Calculated properties

Task: estimate the r2SCAN+rVV10 with HSE06 band edges result for vanadium replacing Mg in orthorhombic MgSe2Zn (space group Pmc2_1, #26).
Answer: emission width at 300 K (hole capture at charge 0) 0.38 eV